DFT results

Sc4O3 in Cmmm, spin-orbit: if heavy by r2SCAN meta-GGA -> logarithmic average phonon frequency ω_log in r2SCAN, including any spin-orbit correction 29.2 meV, clean-limit λ_L (r2SCAN, SOC-corrected where applicable) 73 nm, intrinsic coherence length ξ_0 (r²SCAN, SOC-corrected where applicable) 32 nm, relative spread of the superconducting gap over the Fermi surface (r2SCAN, with any SOC correction) 27 %, λ⟨ω²⟩ (r2SCAN, with any SOC correction) 776 meV², thermodynamic critical field μ₀H_c(T = 0 K) 110 mT
Ho2NiSi in Amm2, No. 38, spin-orbit: if heavy by r2SCAN meta-GGA -> logarithmic average phonon frequency ω_log in r2SCAN, including any spin-orbit correction 12.0 meV, clean-limit λ_L (r2SCAN, SOC-corrected where applicable) 92 nm, intrinsic coherence length ξ_0 (r²SCAN, SOC-corrected where applicable) 2451 nm, λ⟨ω²⟩ (r2SCAN, with any SOC correction) 106 meV²